YNi2Si (#62) / r²SCAN / partial DOS of Y 4d states at EF per eV and Y atom: 0.54 / partial DOS of Ni 3d states at EF per eV and Ni atom: 0.36 / partial DOS of Si 3p states at EF per eV and Si atom: 0.30
Ba5P2O2 (#69) / r²SCAN+rVV10 / electron DOS effective mass: 0.40 m₀ / Nc at 300 K: 6.4e+18 cm^-3 / energy separation between the two lowest conduction bands: 0.22 eV / hole effective mass mp*: 1.1 m₀ / m*_DOS,h: 2.6 m₀ / Nv at 300 K: 1e+20 cm^-3